EuAg2Zn3 in P6/mmm / r²SCAN / ε2^inter(0.5 eV) 97 / ε2^inter(0.75 eV) 58 / ε2^inter(1 eV) 31 / ε2^inter(1.25 eV) 21 / ε2^inter(1.5 eV) 15 / ε2^inter(2 eV) 11
La2Ni4PdGe3 in P-4m2 / r²SCAN / ε2^inter(3 eV) 9.3 / ε2^inter(5 eV) 7.6
Cu2Si in Cm / r²SCAN / ε2^inter(3 eV) 13 / ε2^inter(5 eV) 7.6
Sc2GaTe in Cmcm / r²SCAN / ε2^inter(0.5 eV) 28 / ε2^inter(0.75 eV) 24 / ε2^inter(1 eV) 23 / ε2^inter(1.25 eV) 15 / ε2^inter(1.5 eV) 17 / ε2^inter(2 eV) 10